{"compound": "Cd(OH)2", "space_group": "Cm", "method": "DFT-HSE06", "calculated smallest direct band-gap energy Eg,dir [eV]": 3.56}
{"compound": "rhombohedral Ag2Sn2SrTe4", "space_group": "R-3m, No. 166", "method": "DFT-HSE06", "calculated smallest direct band-gap energy Eg,dir [eV]": 1.31}
{"compound": "triclinic Mn2NiO6V", "space_group": "P-1, No. 2", "method": "r²SCAN+rVV10", "calculated smallest direct band-gap energy Eg,dir [eV]": 0.40}
{"compound": "rhombohedral EuKO2", "space_group": "R-3m, No. 166", "method": "DFT-HSE06", "calculated smallest direct band-gap energy Eg,dir [eV]": 3.66, "calculated density [g/cc]": 5.49, "observed": "density = 5.47 g/cm³ (α-NaFeO2 type, powder, directly measured, not X-ray density)"}
{"compound": "orthorhombic uranyl bromide", "space_group": "Pmna, No. 53", "method": "DFT-HSE06", "calculated smallest direct band-gap energy Eg,dir [eV]": 3.22}
{"compound": "tetragonal Au2Cs4O", "space_group": "I4/mmm, No. 139", "method": "DFT-HSE06", "calculated smallest direct band-gap energy Eg,dir [eV]": 1.34}
{"compound": "InSnTe", "space_group": "R-3m", "method": "DFT-HSE06", "calculated smallest direct band-gap energy Eg,dir [eV]": 0.28}
{"compound": "monoclinic ClO3Re", "space_group": "C2/m, No. 12", "system": "spin-paired calculation", "method": "r²SCAN+rVV10", "calculated smallest direct band-gap energy Eg,dir [eV]": 2.29}